Simulation summary

Within rev-vdW-DF2, ScGe₂SbS₅ (P3m1) is found to have a unit cell volume of 192.2 Å³ and a number of formula units Z of 1.
Within r2SCAN, Ba6SnNb4O18 (R-3m) is found to have a volume of the conventional unit cell (hexagonal axes, Z = 3) of 1249 Å³ and a volume per atom of 14.36 Å³.
Within PBEsol, AlCuAg₂ (C2/c) is found to have a unit cell volume (Z = 8) of 475.3 Å³.
CuYSrTe₃ (Cmcm) was studied in r2SCAN+rVV10, where its volume of the unit cell (24 atoms) equals 705.1 Å³ and its volume per atom equals 29.38 Å³.